DFT results

rhombohedral ZnInAsS (space group R3m, #160) by hybrid DFT (HSE06) -> theoretical min. direct gap 0.942 eV, hole conductivity effective mass (directional harmonic mean) 0.185 m0
rhombohedral CsScSe2 (space group R-3m, #166) by r2SCAN+rVV10 -> valence-band separation Ev1 − Ev2 0.00 eV
monoclinic Ba2Ag2CuMgF14 (space group C2/c, #15) by r2SCAN shifted to the HSE06 gap -> index of refraction along b at a wavelength of 589 nm 1.44, refractive index (589 nm, 41° from c) 1.69, refractive index at 589 nm for light polarized at 41° to a 1.95
tetragonal Rb2IrBr2F4 (space group I4/mmm, #139) by DFT (r2SCAN) -> atomic volume 23 Å3/atom
rhombohedral Ag3VS3Se (space group R3m, #160), neutral silver interstitial, simulation box of 32 atoms by TM -> M_tot per cell 1 μ_B, largest on-site spin moment 0.351 μ_B
ZrTiRu (space group Cmcm) by DFT (r2SCAN) -> real part of the dielectric function at 633 nm 2.0, imaginary relative permittivity (2nk) at 633 nm 28
Mg2NbRh3 (space group P4/mmm) by DFT (r2SCAN) -> per-atom electron population of the occupied Nb(4d) states 4.0, occupied Nb 4d band centre relative to EF -3.73 eV, per-atom electron population of the occupied Rh(4d) states 8.6, occupied Rh 4d band centre relative to EF -2.82 eV
Ag2CdSiS4 (space group I-42m) by r2SCAN + SOC -> σ/τ at zero doping and T = 900 K 0.0014 ×10¹⁸ per Ω m s
η-Fe2C by DFT (r2SCAN) (remark: the magnetic order is undecided) -> total magnetic moment per atom 1.3 μB per atom; vs experiment: Fe2C (ε): saturation moment per atom = 1.15 μB
cubic PrTl (space group Pm-3m, #221) by DFT (r2SCAN) -> unscreened plasma energy ħω_pl 3.5 eV, vF,rms 0.46 ×10⁶ m/s, ħω_ln 5.6 meV, λ-weighted rms phonon frequency √⟨ω²⟩ 8.1 meV, electron-phonon coupling constant λ times mean square phonon energy 18 meV², phonon energy at which the cumulative electron-phonon coupling λ(ω) reaches half its total 5.9 meV
monoclinic MgCrP2O7 (space group P2_1/c, #14) by r2SCAN+U -> spacing between the uppermost valence band and the next one of like spin 0.00 eV
As4Se4Br3Cl (space group Cm), on the lattice of Sb4Se4Br3Cl by r2SCAN+D3(BJ) -> lowest optical phonon frequency at Γ (imaginary shown as negative) -75.18 cm-1